Calculated properties

With r²SCAN, we obtain for Ti3NbAl4 [No. 12] an average nearest-neighbor distance at the 12-coordinate Nb site of 2.845 Å.